Computed values

| compound | space group | case | measured | theory | remark | result |
|---|---|---|---|---|---|---|
| AsNa2Rb | Fm-3m, No. 225 | - | - | HSE | - | effective mass of electrons 0.10 mₑ |
| C2MoV2 | R-3m, No. 166 | - | - | GGA-PBEsol | - | frequency of the lowest Γ-point optical mode (negative values denote imaginary frequencies) 175.6 cm⁻¹; ρ_ph(300 K) in the ab plane 33.73 μΩ-cm; 300 K lattice-scattering resistivity along c 26.56 μΩ-cm; electron-phonon coupling strength λ 1.017; electron mean free path at 300 K 2.617 nm |
| Cu8TiZn2 | C2/m, No. 12 | - | - | r²SCAN | - | absorption cross section per unit volume of a small sphere in water from 400 to 700 nm 12 μm²/μm³; absorption cross section per unit volume of a small sphere in water from 700 to 1350 nm 3.3 μm²/μm³ |
| Be3Si2O7 | R32 | - | - | r²SCAN | - | volume per atom 10.8 Å3/atom |
| Cl6PtRb2 | Fm-3m, No. 225 | - | density 3.94 g/cm³ (290.65 K) | r²SCAN+rVV10 | - | G 11.0 GPa; elastic modulus (E) 27.8 GPa; Poisson's ratio 0.26; mass density 4.05 g/cm³; incompressibility K 19.4 GPa; universal anisotropy index A^U 0.38 |
| BeCdGe2P4 | I-4 | - | - | HSE06+SOC | - | ratio of electrical conductivity to relaxation time at 900 K without doping 0.00022 ×10¹⁸ per Ω m s |
| Cl6PuSc2 | C2/m, No. 12 | - | - | r²SCAN+rVV10 | - | magnitude of m_s(Sc) with SOC 0.48 μB; magnitude of m_s(Pu) with SOC 4.99 μB |
| AgAs3Ge2 | Cc, No. 9 | holes | - | HSE06+SOC | - | 300 K Seebeck coefficient when doped to 1e+18 carriers per cubic centimeter 36 μV K⁻¹; 300 K Seebeck coefficient when doped to 1e+19 carriers per cubic centimeter 52 μV K⁻¹; 300 K Seebeck coefficient when doped to 1e+20 carriers per cubic centimeter 66 μV K⁻¹; 300 K Seebeck coefficient when doped to 1e+21 carriers per cubic centimeter 15 μV K⁻¹ |
| Rb2Hg3Cl8 | C2/m | - | - | r²SCAN+SOC | - | valence-band spin splitting 0.00 meV; spin-splitting parameter α of the valence band 0.00 eV Å; magnitude of the conduction-band spin splitting 0.00 meV; linear spin-splitting coefficient of the conduction band 0.00 eV Å |
| Ba2CeO6U | C2/m, No. 12 | - | - | r²SCAN+U | - | ΔE_f -3.54 eV per atom |
| Al4CrLa | Pmma, No. 51 | - | - | r²SCAN | - | La 5d projected DOS at the Fermi level (states/eV per La atom) 0.28; La 4f projected DOS at the Fermi level (states/eV per La atom) 0.081; Cr 3d projected DOS at the Fermi level (states/eV per Cr atom) 0.56; Al 3p projected DOS at the Fermi level (states/eV per Al atom) 0.15 |
| CdCsErTe3 | Cmcm, No. 63 | antisite Cd on the Er sublattice | - | DD-RSH-CAM | further charges may be stable; 4f levels left out | (1+/0) thermodynamic transition level above the valence band edge 0.39 eV; donor ionization energy (1+/0) 2.16 eV; acceptor ionization energy (0/1−) 0.41 eV; (0/1−) thermodynamic transition level below the conduction band edge 2.15 eV |